Calculated properties

Calculations on C11H16O6 [P21] with r2SCAN+rVV10 yield a number of 2p electrons per carbon atom in filled states of 2.7, a centre of gravity of the occupied C 2p states with respect to the top of the valence band of -4.78 eV, a number of 1s electrons per hydrogen atom in filled states of 0.6, a centre of gravity of the occupied H 1s states with respect to the top of the valence band of -5.03 eV, a number of 2p electrons per oxygen atom in filled states of 4.6 and a centre of gravity of the occupied O 2p states with respect to the top of the valence band of -3.72 eV.
Calculations on BaRhZn2 [R3m] with r2SCAN yield a number of 5p electrons per barium atom in filled states of 6.0, a centroid of the occupied Ba 5p PDOS (EF = 0) of -13.95 eV, a number of 4d electrons per rhodium atom in filled states of 9.0, a centroid of the occupied Rh 4d PDOS (EF = 0) of -1.95 eV, a number of 3d electrons per zinc atom in filled states of 10 and a centroid of the occupied Zn 3d PDOS (EF = 0) of -7.33 eV.
Calculations on Ca2Sn3 [Cmce] with r2SCAN yield a number of 5s electrons per tin atom in filled states of 1.6, a centroid of the occupied Sn 5s PDOS (EF = 0) of -7.20 eV, a number of 5p electrons per tin atom in filled states of 3.2 and a centroid of the occupied Sn 5p PDOS (EF = 0) of -2.53 eV.
Calculations on YCo [Pnma] with r2SCAN yield a number of 4d electrons per yttrium atom in filled states of 2.1, a centroid of the occupied Y 4d PDOS (EF = 0) of -1.85 eV, a number of 3d electrons per cobalt atom in filled states of 7.9 and a centroid of the occupied Co 3d PDOS (EF = 0) of -2.20 eV.
Calculations on Ag4OF2 [C2/m] with r2SCAN yield a number of 4d electrons per silver atom in filled states of 9.8, a centroid of the occupied Ag 4d PDOS (EF = 0) of -2.94 eV, a number of 2p electrons per oxygen atom in filled states of 5.0, a centroid of the occupied O 2p PDOS (EF = 0) of -3.39 eV, a number of 2p electrons per fluorine atom in filled states of 5.7 and a centroid of the occupied F 2p PDOS (EF = 0) of -4.38 eV.
With r2SCAN, we obtain for Sr2Pd3AuSn4 [P-4m2] a number of 5p electrons per tin atom in filled states of 3.0 and a centroid of the occupied Sn 5p PDOS (EF = 0) of -2.79 eV.
Calculations on Ca2Ir4GeSi3 [P-4m2] with r2SCAN yield a number of 5d electrons per iridium atom in filled states of 8.2, a centroid of the occupied Ir 5d PDOS (EF = 0) of -3.41 eV, a number of 4s electrons per germanium atom in filled states of 1.4, a centroid of the occupied Ge 4s PDOS (EF = 0) of -9.65 eV, a number of 4p electrons per germanium atom in filled states of 2.9 and a centroid of the occupied Ge 4p PDOS (EF = 0) of -4.37 eV.
With r2SCAN+rVV10, we obtain for C7H7BrN2S [P-1] a number of 3p electrons per sulfur atom in filled states of 4.4, a centre of gravity of the occupied S 3p states with respect to the top of the valence band of -1.17 eV, a number of 4p electrons per bromine atom in filled states of 5.0 and a centre of gravity of the occupied Br 4p states with respect to the top of the valence band of -2.67 eV.
With r2SCAN, we obtain for MgNiRh2C [P4/mmm] a number of 3d electrons per nickel atom in filled states of 8.8, a centroid of the occupied Ni 3d PDOS (EF = 0) of -1.93 eV, a number of 4d electrons per rhodium atom in filled states of 8.3, a centroid of the occupied Rh 4d PDOS (EF = 0) of -2.75 eV, a number of 2p electrons per carbon atom in filled states of 3.3 and a centroid of the occupied C 2p PDOS (EF = 0) of -5.91 eV.
With r2SCAN, we obtain for Li3PrBi2 [P-3m1] a number of 5d electrons per praseodymium atom in filled states of 2.0, a number of 6s electrons per bismuth atom in filled states of 1.7, a centroid of the occupied Bi 6s PDOS (EF = 0) of -10.92 eV, a number of 6p electrons per bismuth atom in filled states of 4.3 and a centroid of the occupied Bi 6p PDOS (EF = 0) of -2.40 eV.
With r2SCAN+rVV10, we obtain for Cs4Zr3Se14 [C2/c] a number of 5p electrons per cesium atom in filled states of 6.0, a centre of gravity of the occupied Cs 5p states with respect to the top of the valence band of -7.96 eV, a number of 4d electrons per zirconium atom in filled states of 2.8, a number of 4p electrons per selenium atom in filled states of 4.5 and a centre of gravity of the occupied Se 4p states with respect to the top of the valence band of -2.24 eV.
Calculations on Ag2TeSe2 [C2/m] with r2SCAN+rVV10 yield a number of 4d electrons per silver atom in filled states of 9.8, a centroid of the occupied Ag 4d PDOS (EF = 0) of -4.39 eV, a number of 5s electrons per tellurium atom in filled states of 2.0, a centroid of the occupied Te 5s PDOS (EF = 0) of -11.07 eV, a number of 5p electrons per tellurium atom in filled states of 3.8 and a centroid of the occupied Te 5p PDOS (EF = 0) of -3.07 eV.
Calculations on KNbO(SeO3)2 [Cmc21] with r2SCAN+rVV10 yield a number of 2p electrons per oxygen atom in filled states of 4.9 and a centre of gravity of the occupied O 2p states with respect to the top of the valence band of -2.48 eV.
With r2SCAN+rVV10, we obtain for La4FeCl5 [C2/m] a number of 5d electrons per lanthanum atom in filled states of 1.9, a centroid of the occupied La 5d PDOS (EF = 0) of -2.61 eV, a number of 4f electrons per lanthanum atom in filled states of 0.2, a centroid of the occupied La 4f PDOS (EF = 0) of -2.39 eV, a number of 3d electrons per iron atom in filled states of 6.8 and a centroid of the occupied Fe 3d PDOS (EF = 0) of -1.74 eV.
With r2SCAN, we obtain for Fe2SnP [Pmmn] a number of 3p electrons per phosphorus atom in filled states of 3.7 and a centroid of the occupied P 3p PDOS (EF = 0) of -4.83 eV.
With r2SCAN, we obtain for Gd3Mg3InGa2 [P-62m] a number of 5d electrons per gadolinium atom in filled states of 2.2, a centroid of the occupied Gd 5d PDOS (EF = 0) of -1.88 eV, a number of 4f electrons per gadolinium atom in filled states of 7.0, a centroid of the occupied Gd 4f PDOS (EF = 0) of -5.73 eV, a number of 5s electrons per indium atom in filled states of 1.4 and a centroid of the occupied In 5s PDOS (EF = 0) of -6.21 eV.
Calculations on BaCa2Mg2 [P4/mbm] with r2SCAN yield a number of 5p electrons per barium atom in filled states of 6.0 and a centroid of the occupied Ba 5p PDOS (EF = 0) of -14.39 eV.
With r2SCAN+rVV10, we obtain for Rb2PdBr2Cl2 [Pmm2] a number of 3p electrons per chlorine atom in filled states of 5.6 and a centre of gravity of the occupied Cl 3p states with respect to the top of the valence band of -2.28 eV.
Calculations on Rb2GdYS4 [P-3m1] with r2SCAN+rVV10 yield a number of 3p electrons per sulfur atom in filled states of 4.9 and a centre of gravity of the occupied S 3p states with respect to the top of the valence band of -1.33 eV.
Calculations on Sc2IrPt3Sn4 [P-4m2] with r2SCAN yield a number of 3d electrons per scandium atom in filled states of 1.7, a centroid of the occupied Sc 3d PDOS (EF = 0) of -1.74 eV, a number of 5d electrons per platinum atom in filled states of 9.1, a centroid of the occupied Pt 5d PDOS (EF = 0) of -3.83 eV, a number of 5d electrons per iridium atom in filled states of 8.2 and a centroid of the occupied Ir 5d PDOS (EF = 0) of -2.90 eV.
With r2SCAN, we obtain for VIrGe [F-43m] a number of 3d electrons per vanadium atom in filled states of 3.8, a centre of gravity of the occupied V 3d states with respect to the top of the valence band of -1.68 eV, a number of 5d electrons per iridium atom in filled states of 8.0, a centre of gravity of the occupied Ir 5d states with respect to the top of the valence band of -3.34 eV, a number of 4s electrons per germanium atom in filled states of 1.4 and a centre of gravity of the occupied Ge 4s states with respect to the top of the valence band of -9.02 eV.
Calculations on La2Cu3Ga5 [P-4m2] with r2SCAN yield a number of 5d electrons per lanthanum atom in filled states of 2.2, a centroid of the occupied La 5d PDOS (EF = 0) of -2.23 eV, a number of 4f electrons per lanthanum atom in filled states of 0.1, a centroid of the occupied La 4f PDOS (EF = 0) of -1.71 eV, a number of 3d electrons per copper atom in filled states of 9.7 and a centroid of the occupied Cu 3d PDOS (EF = 0) of -3.11 eV.
Calculations on Pb2CuPuS5 [Cmc21] with r2SCAN yield a number of 5f electrons per plutonium atom in filled states of 5.1, a centroid of the occupied Pu 5f PDOS (EF = 0) of -1.49 eV, a number of 3p electrons per sulfur atom in filled states of 4.6 and a centroid of the occupied S 3p PDOS (EF = 0) of -2.43 eV.
Calculations on Ca2NiAl4Sn2 [I4/mmm] with r2SCAN yield a number of 3d electrons per nickel atom in filled states of 8.9, a centroid of the occupied Ni 3d PDOS (EF = 0) of -2.71 eV, a number of 3p electrons per aluminum atom in filled states of 2.2, a centroid of the occupied Al 3p PDOS (EF = 0) of -4.00 eV, a number of 5s electrons per tin atom in filled states of 1.5 and a centroid of the occupied Sn 5s PDOS (EF = 0) of -7.68 eV.
With r2SCAN+rVV10, we obtain for Ca2Co [C2/m] a number of 3d electrons per cobalt atom in filled states of 8.0 and a centroid of the occupied Co 3d PDOS (EF = 0) of -2.17 eV.
Calculations on Ba2SrPd4Sb3 [P-4m2] with r2SCAN+rVV10 yield a number of 5p electrons per antimony atom in filled states of 4.0 and a centroid of the occupied Sb 5p PDOS (EF = 0) of -2.87 eV.
Calculations on Ag6Au5In [Immm] with r2SCAN yield a number of 4d electrons per silver atom in filled states of 9.9, a centroid of the occupied Ag 4d PDOS (EF = 0) of -4.79 eV, a number of 5d electrons per gold atom in filled states of 9.8, a centroid of the occupied Au 5d PDOS (EF = 0) of -4.41 eV, a number of 5s electrons per indium atom in filled states of 1.4 and a centroid of the occupied In 5s PDOS (EF = 0) of -6.09 eV.
Calculations on ZnSb2H4F16 [P-1] with r2SCAN+rVV10 yield a number of 1s electrons per hydrogen atom in filled states of 0.3, a centre of gravity of the occupied H 1s states with respect to the top of the valence band of -5.73 eV, a number of 2p electrons per fluorine atom in filled states of 5.6 and a centre of gravity of the occupied F 2p states with respect to the top of the valence band of -1.87 eV.
With r2SCAN, we obtain for Ti2PdAu2 [C2/m] a number of 3d electrons per titanium atom in filled states of 2.8, a centroid of the occupied Ti 3d PDOS (EF = 0) of -2.06 eV, a number of 4d electrons per palladium atom in filled states of 9.3, a centroid of the occupied Pd 4d PDOS (EF = 0) of -3.51 eV, a number of 5d electrons per gold atom in filled states of 9.6 and a centroid of the occupied Au 5d PDOS (EF = 0) of -5.31 eV.
Calculations on CaLaSn4 [Cmcm] with r2SCAN yield a number of 5d electrons per lanthanum atom in filled states of 2.3, a centroid of the occupied La 5d PDOS (EF = 0) of -2.60 eV, a number of 4f electrons per lanthanum atom in filled states of 0.2, a centroid of the occupied La 4f PDOS (EF = 0) of -1.24 eV, a number of 5s electrons per tin atom in filled states of 1.5 and a centroid of the occupied Sn 5s PDOS (EF = 0) of -7.08 eV.
With r2SCAN+U, we obtain for Gd6NpO12 [R-3] a number of 5f electrons per neptunium atom in filled states of 3.5, a centre of gravity of the occupied Np 5f states with respect to the top of the valence band of -1.60 eV, a number of 2p electrons per oxygen atom in filled states of 4.8 and a centre of gravity of the occupied O 2p states with respect to the top of the valence band of -1.92 eV.
Calculations on K4ZrTe4 [P42/nmc] with r2SCAN+rVV10 yield a number of 3p electrons per potassium atom in filled states of 6.0, a centre of gravity of the occupied K 3p states with respect to the top of the valence band of -13.56 eV, a number of 4d electrons per zirconium atom in filled states of 2.9, a number of 5s electrons per tellurium atom in filled states of 1.8, a centre of gravity of the occupied Te 5s states with respect to the top of the valence band of -9.54 eV and a number of 5p electrons per tellurium atom in filled states of 4.9.